| Compound | Space group | Case | Method | Lowest directional κ$_{L}$ at 300 K (r2SCAN+U, phonon BTE) [W/(m·K)] | Average frequency-normalised phonon broadening at 300 K from r2SCAN+U Boltzmann transport calculations [%] | Wave-like tunneling fraction of the lattice thermal conductivity at 300 K from the Boltzmann transport equation with r2SCAN+U [%] |
|---|---|---|---|---|---|---|
| delafossite CuScO2 | R-3m | temperature: 300 | Boltzmann equation in r²SCAN+U | 20.92 | 1.55 | 0.60 |